When CaInSb (calcium indium antimonide) (No. 63) is calculated with r2SCAN+rVV10, the distance to the convex hull is 0.0 meV atom⁻¹, the cohesive energy Ec is 3.34 eV atom⁻¹, the electronic DOS g(EF) is 0.06 per eV per atom, the γ_bare is 0.45 mJ/(mol K²), the ρ_calc is 4.99 g/cm³ and the formation enthalpy with spin-orbit coupling is -0.793 eV atom⁻¹.
We ran r²SCAN on GaZrSe (gallium zirconium selenide) (No. 129) and found that its distance to the convex hull is 33 meV atom⁻¹, its cohesive energy Ec is 4.77 eV atom⁻¹, its electronic DOS g(EF) is 0.49 per eV per atom, its γ_bare is 3.42 mJ/(mol K²) and its ρ_calc is 6.85 g/cm³.
We ran r²SCAN on ZnP₃ (zinc phosphide) (No. 59) and found that its distance to the convex hull is 69 meV atom⁻¹, its cohesive energy Ec is 3.09 eV atom⁻¹, its electronic DOS g(EF) is 0.07 per eV per atom, its γ_bare is 0.68 mJ/(mol K²) and its ρ_calc is 3.55 g/cm³.
When CaMn₂P₂ (calcium manganese phosphide) (No. 11) is calculated with PBEsol+DMFT, the γel is 43.825 mJ/(mol K²).
We ran PBEsol+DMFT on VGe₂ (vanadium germanide) (No. 180) (+3.6% biaxial strain in the (11-20) plane, other dimensions held) and found that its γel is 9.396 mJ/(mol K²).
We ran r²SCAN on intermetallic LaNiCuGa₂ (No. 129) and found that its distance to the convex hull is 25 meV atom⁻¹, its cohesive energy Ec is 4.15 eV atom⁻¹, its electronic DOS g(EF) is 0.76 per eV per atom, its γ_bare is 8.95 mJ/(mol K²) and its ρ_calc is 7.44 g/cm³.
When Mg₃MnTa₃N₈ (magnesium manganese tantalum nitride) (No. 166) is calculated with r²SCAN, the distance to the convex hull is 83 meV atom⁻¹, the cohesive energy Ec is 5.83 eV atom⁻¹, the electronic DOS g(EF) is 0.16 per eV per atom, the γ_bare is 5.7 mJ/(mol K²), the ρ_calc is 8.08 g/cm³ and the formation enthalpy with spin-orbit coupling is -1.126 eV atom⁻¹.
When intermetallic RhNi₃ (No. 59) is calculated with PBEsol+DMFT, the γel is 48.56 mJ/(mol K²).
We ran PBEsol+DMFT on intermetallic Ti₃RuCoCu (No. 139) and found that its γel is 22.338 mJ/(mol K²).
We ran r²SCAN on intermetallic W₈Fe (No. 139) and found that its distance to the convex hull is 92 meV atom⁻¹, its cohesive energy Ec is 7.51 eV atom⁻¹, its electronic DOS g(EF) is 0.33 per eV per atom, its γ_bare is 7.02 mJ/(mol K²), its ρ_calc is 18.14 g/cm³ and its formation enthalpy with spin-orbit coupling is 0.097 eV atom⁻¹.
We ran r²SCAN on intermetallic Zr₂CoGa₃ (No. 194) and found that its distance to the convex hull is 35 meV atom⁻¹, its cohesive energy Ec is 4.67 eV atom⁻¹, its electronic DOS g(EF) is 0.40 per eV per atom, its γ_bare is 5.64 mJ/(mol K²) and its ρ_calc is 7.71 g/cm³.
We ran r²SCAN on intermetallic Ta₂CuZn₃ (No. 194) and found that its distance to the convex hull is 40 meV atom⁻¹, its cohesive energy Ec is 4.13 eV atom⁻¹, its electronic DOS g(EF) is 0.82 per eV per atom, its γ_bare is 11.52 mJ/(mol K²), its ρ_calc is 12.05 g/cm³ and its formation enthalpy with spin-orbit coupling is -0.098 eV atom⁻¹.
When Mn3Ir (P63/mmc) is calculated with r²SCAN, the constant-volume heat capacity at 50 K is 24.8 J/(mol K), the constant-volume heat capacity at 100 K is 61.6 J/(mol K), the constant-volume heat capacity at 200 K is 87.2 J/(mol K), the constant-volume heat capacity at 298 K is 93.6 J/(mol K), the constant-volume heat capacity at 600 K is 98.4 J/(mol K) and the constant-volume heat capacity at 1000 K is 99.2 J/(mol K).
We ran r²SCAN on intermetallic Ba₆Au₅ (No. 71) and found that its distance to the convex hull is 21 meV atom⁻¹, its cohesive energy Ec is 3.37 eV atom⁻¹, its electronic DOS g(EF) is 0.84 per eV per atom, its γ_bare is 21.8 mJ/(mol K²), its ρ_calc is 7.89 g/cm³ and its formation enthalpy with spin-orbit coupling is -0.702 eV atom⁻¹.
We ran r²SCAN on AcMnPtO₆ (actinium manganese platinum oxide) (No. 149) and found that its distance to the convex hull is 56 meV atom⁻¹, its cohesive energy Ec is 5.24 eV atom⁻¹, its electronic DOS g(EF) is 0.43 per eV per atom, its γ_bare is 9.18 mJ/(mol K²), its ρ_calc is 7.83 g/cm³ and its formation enthalpy with spin-orbit coupling is -1.981 eV atom⁻¹.
We ran r²SCAN on intermetallic NbMo₇ (No. 123) and found that its distance to the convex hull is 0.0 meV atom⁻¹, its cohesive energy Ec is 5.78 eV atom⁻¹, its electronic DOS g(EF) is 0.44 per eV per atom, its γ_bare is 8.24 mJ/(mol K²) and its ρ_calc is 9.98 g/cm³.
When Zr6FeSe2 (Pnnm) is calculated with r²SCAN, the distance to the convex hull is 10 meV atom⁻¹, the cohesive energy Ec is 5.60 eV atom⁻¹, the electronic DOS g(EF) is 0.69 per eV per atom, the γ_bare is 14.58 mJ/(mol K²) and the ρ_calc is 6.93 g/cm³.
When intermetallic Sr₂RhIrGa₄ (No. 38) is calculated with r²SCAN, the distance to the convex hull is 44 meV atom⁻¹, the cohesive energy Ec is 4.07 eV atom⁻¹, the electronic DOS g(EF) is 0.47 per eV per atom, the γ_bare is 8.96 mJ/(mol K²), the ρ_calc is 7.28 g/cm³ and the formation enthalpy with spin-orbit coupling is -0.628 eV atom⁻¹.
When LaGeBO5 (P31) is calculated with r²SCAN, the phonon contribution to the entropy (T = 50 K) is 9.6 J/(mol K), the phonon contribution to the entropy (T = 100 K) is 36.0 J/(mol K), the phonon contribution to the entropy (T = 200 K) is 90.4 J/(mol K), the phonon contribution to the entropy (T = 298 K) is 137.6 J/(mol K), the phonon contribution to the entropy (T = 600 K) is 246.4 J/(mol K) and the phonon contribution to the entropy (T = 1000 K) is 340.0 J/(mol K).
We ran PBEsol+DMFT on YNiSiN (No. 129) (on the lattice of LaNiSiN) and found that its γel is 4.768 mJ/(mol K²).
When Nb₅Pd₄P₄ (niobium palladium phosphide) (No. 87) is calculated with r²SCAN, the constant-volume heat capacity at 50 K is 70 J/(mol K), the constant-volume heat capacity at 100 K is 174 J/(mol K), the constant-volume heat capacity at 200 K is 265 J/(mol K), the constant-volume heat capacity at 298 K is 294 J/(mol K), the constant-volume heat capacity at 600 K is 316 J/(mol K) and the constant-volume heat capacity at 1000 K is 321 J/(mol K).
When ordered Zr₀.₈Ti₀.₂N (No. 87) is calculated with r2SCAN, harmonic, at constant volume, the molar heat capacity at constant volume at 298 K (harmonic, r²SCAN) is 39.4 J/(mol K).
When MgPd2Cu (Fm-3m) is calculated with r²SCAN, the distance to the convex hull is 0.0 meV atom⁻¹, the cohesive energy Ec is 3.93 eV atom⁻¹, the electronic DOS g(EF) is 0.17 per eV per atom, the γ_bare is 1.60 mJ/(mol K²) and the ρ_calc is 8.78 g/cm³.
We ran r²SCAN on intermetallic ScHfNi₂Al₄ (No. 38) and found that its distance to the convex hull is 1 meV atom⁻¹, its cohesive energy Ec is 4.92 eV atom⁻¹, its electronic DOS g(EF) is 0.24 per eV per atom, its γ_bare is 4.48 mJ/(mol K²), its ρ_calc is 6.01 g/cm³ and its formation enthalpy with spin-orbit coupling is -0.666 eV atom⁻¹.